Within r2SCAN, UCu5Sn [P63/mmc] is found to have a ΔE_hull of 0.0 meV/atom, a cohesion energy of 4.13 eV/atom, a total density of states (TDOS) at E_F of 0.47 per eV per atom, a Sommerfeld parameter γ from the bare DOS at E_F of 7.77 mJ/(mol K²), a mass density of 10.35 g/cm3 and a spin-orbit-corrected formation energy per atom of -0.097 eV/atom.